{"formula": "LiBaAgGeS4", "sg": "P-421m", "xc": "r²SCAN+rVV10", "total spin moment [μB/formula unit]": 0.00}